formula, space group, case, functional, remark, result, measured
orthorhombic MnY2SbO7, "Imma, #74", -, r2SCAN+U, -, "first-order pressure coefficient of the electronic gap 7.6 meV/GPa; computed bandgap volume deformation potential αV -1.40 eV; computed direct band gap deformation potential ∂Eg,dir/∂ln V -1.48 eV; log-log slope of magnetic moment versus volume 0.19; hydrostatic bulk modulus 184 GPa", -
orthorhombic ZnK2Si2O6, "C222_1, #20", free holes, HSE06+SOC, "The holes are so heavy that they may hop rather than move in bands, which the calculation assumes", thermopower at 600 K for a doping level of 1e+18 cm⁻³ 818 μV/K; thermopower at 600 K for a doping level of 1e+19 cm⁻³ 620 μV/K; thermopower at 600 K for a doping level of 1e+20 cm⁻³ 422 μV/K; thermopower at 600 K for a doping level of 1e+21 cm⁻³ 226 μV/K, -
monoclinic PdSe2, "C2/c, #15", -, r2SCANh, -, computed Eg^dir 0.86 eV; mass density 6.95 g/cm^3; decomposition energy (negative if stable) 19 meV/atom, "PdSe2 (distorted pyrite-type orthorhombic, Pbca): density = 6.77 g/cm³"
cubic RuAl(111)/rhombohedral YOF(0001), -, -, r2SCAN+rVV10, -, minimum distance across the interface d_min 2.49 Å; interface dipole (ID) 0.70 eV, -